Li3Na3Cl4I2 in P2/m / DFT-PBEsol / volume of the conventional unit cell 268.4 Å³ / number of atoms in the cell 12 / volume per atom 22.37 Å³
PtFe2Ti3 in P4/mmm / rSCAN / volume of the conventional unit cell (Z = 1) 81.88 Å³
C14 Laves phase Cr2Ti / r²SCAN+rVV10 / volume of the conventional unit cell 157.8 Å³ / number of atoms in the cell 12
NaKRbAs in P63mc / DFT (LDA) / volume of the conventional unit cell 251.1 Å³ / number of formula units Z 2 / volume per atom 31.39 Å³
ilmenite cadmium metastannate / hybrid DFT (HSE06) / volume of the conventional unit cell (hexagonal axes) 389.7 Å³ / number of atoms in the cell 30
Hg2Ge2AsP3 in C2 / hybrid DFT (HSE06) / volume of the conventional unit cell 369.0 Å³ / number of formula units Z 2
Au3LaO4 in Pm-3n / hybrid DFT (HSE06) / volume of the conventional unit cell (Z = 2) 234.4 Å³
VZrC2 in R-3m / DFT (r2SCAN) / volume of the conventional unit cell (hexagonal axes) 130.7 Å³ / number of atoms in the cell 12
Sn3Si2 in R-3m / DFT-PBEsol / volume of the conventional unit cell (hexagonal axes) 852.8 Å³ / number of formula units Z 6
Ni2Mo in P6/mmm / DFT-PBEsol / volume of the conventional unit cell (3 atoms) 35.57 Å³ / volume per atom 11.86 Å³
C22H22CoN8O6S2 in P-1 / r²SCAN+rVV10 / volume of the conventional unit cell (61 atoms) 619.8 Å³
Cd2BaP2 in P-3m1 / DFT-PBEsol / volume of the conventional unit cell 124.8 Å³ / number of formula units Z 1
GaInN2 in P-4m2 / RPBE / volume of the conventional unit cell 56.26 Å³ / number of atoms in the cell 4
Ruddlesden–Popper Cd2Cs3Cl7 / r²SCAN+rVV10 / volume of the conventional unit cell (Z = 2) 743.0 Å³
Zn3Ag2SiAs4 in P-3m1 / r²SCAN+rVV10 / volume of the conventional unit cell (10 atoms) 198.0 Å³
Ir4Ni3Ag in P-4m2 / DFT-PBEsol / volume of the conventional unit cell (8 atoms) 104.6 Å³
PbTi3 in Cmcm / hybrid DFT (HSE06) / volume of the conventional unit cell 290.6 Å³ / number of formula units Z 4
BiSeCl in Pnma / DFT (r2SCAN) / volume of the conventional unit cell (12 atoms) 354.0 Å³
Ga3N2P in P3m1 / DFT-PBEsol / volume of the conventional unit cell (Z = 2) 167.4 Å³ / volume per atom 13.95 Å³
Zn3Co2Tb3 in Cmcm / DFT (r2SCAN) / volume of the conventional unit cell (Z = 4) 618.6 Å³ / volume per atom 19.33 Å³
MgLaYAl in P4/nmm / vdW-DF2 / volume of the conventional unit cell (8 atoms) 228.2 Å³
Tm2CaBaO5 in Cmcm / DFT-PBE / volume of the conventional unit cell (36 atoms) 549.7 Å³ / volume per atom 15.27 Å³
Ni8Rh4W3Nb in I4/mmm / hybrid DFT (HSE06) / volume of the conventional unit cell 400.6 Å³ / number of formula units Z 2
yttrium oxytelluride in I4/mmm / DFT (r2SCAN) / volume of the conventional unit cell (Z = 2) 191.9 Å³